{"compound": "BaSrNb4O12", "space_group": "P4/mmm", "system": "(100) surface, ending in half a plane of O over SrNb2O2, from the bulk band edges", "method": "hybrid DFT (HSE06)", "surface ionization energy [eV]": 8.1}